Simulation summary

r2SCAN+D4 run on C₁₄Cl₂F₈ in P2₁/c, #14 finished: net magnetic moment = 0.00 μB/formula unit
r²SCAN run on MnFeSi₂ in P2₁, #4 finished: total spin moment = 3.14 μB/formula unit
GGA-PBEsol run on TiTaO₄ in Cmc2₁, #36 (remark: another spin order may be lower) finished: total magnetic moment per formula unit = 1.00 Bohr magnetons
r2SCAN+U run on Pu₂BrCl₄ in R-3m, #166 finished: net magnetic moment = 11.00 μB/formula unit
HSEsol run on Li2CdGeO4 in Pmn21 finished: magnetic moment = 0.00 μB per formula unit
PBE0 run on VHf₂Pt₂S₁₀ in P-3m1, #164 (remark: another spin order may be lower) finished: total magnetic moment per formula unit = 1.00 Bohr magnetons
rVV10 run on Zr₂VS₂Se₄ in P3m1, #156 (remark: another spin order may be lower) finished: net magnetic moment = 1.09 μB/formula unit
rev-vdW-DF2 run on CsAuCl₃ in P2/m, #10 finished: total magnetic moment = 0.00 μB per formula unit
HLE17 run on Cu₂CrBr₆ in R-3, #148 (remark: another spin order may be lower) finished: magnetic moment = 4.01 μB/formula unit
r²SCAN run on Hf₃Ni₂Os₃B₂ in P2/m, #10 finished: total magnetic moment per formula unit = 0.00 Bohr magnetons
HSE run on TiW₂CrN₄ in P-6m2, #187 (remark: doubtful; another spin order may be lower) finished: total magnetic moment per formula unit = 2.32 μB
GGA-PBE run on MnCuInAl in P4mm, #99 (remark: another spin order may be lower) finished: total magnetic moment per formula unit = 2.61 μB